## Cu2HgSiTe3S [Cm]
r2SCAN+rVV10 results
average frequency weighted by the Cu partial VDOS: 120 1/cm
average frequency weighted by the Hg partial VDOS: 59 1/cm
average frequency weighted by the Si partial VDOS: 324 1/cm
average frequency weighted by the Te partial VDOS: 118 1/cm
average frequency weighted by the S partial VDOS: 255 1/cm

## CaFe2O4-type SrIn2O4, biaxially strained by -1.6% in the (001) plane
r2SCAN meta-GGA results
frequency of the lowest Γ-point optical mode (negative values denote imaginary frequencies): 74.58 1/cm
direction-averaged optical dielectric constant: 4.152
long-wavelength index of refraction (isotropic average): 2.038

## hexagonal Mn4ZnGeN2 [P-6m2]
r2SCAN meta-GGA results
DOS(E_F): 0.41 per eV per atom

## SrPtSb [P-6m2]
r2SCAN+rVV10 results
magnitude of the Sb quadrupole coupling constant: 64.2 MHz
highest Sb NQR frequency: 19.3 MHz

## monoclinic C11H10Cl2N2 [Cc]
HSE06 hybrid DFT results
theoretical E_gap: 3.75 eV

## tetragonal Ca5Y3Te8 [P4/mmm]
r2SCAN+rVV10 results
crystal density: 5.05 g/cm^3
decomposition energy (negative if stable): 20 meV/atom
cohesive energy: 4.53 eV atom⁻¹
D(E_F): 0.28 per eV per atom

## marcasite-type OsP2, geometry optimized with r2SCAN
G0W0 and the Wannier-Mott model, for the lowest exciton, which may be dark or indirect results
remark: estimated for the indirect exciton, with the direct one at 1.49 eV, and with the binding by the Wannier–Mott model
theoretical optical (excitonic) gap: 1.16 eV
experimental value: band gap = 1.2 eV (C18)

## cubic Cu6FeSnS8 [F-43m]
r2SCAN meta-GGA results
Fermi-level DOS projected onto Cu 3d orbitals (per eV per Cu atom): 0.62
Fermi-level DOS projected onto Fe 3d orbitals (per eV per Fe atom): 0.36
Fermi-level DOS projected onto Sn 5s orbitals (per eV per Sn atom): 0.006
Fermi-level DOS projected onto Sn 5p orbitals (per eV per Sn atom): 0.034
Fermi-level DOS projected onto S 3p orbitals (per eV per S atom): 0.56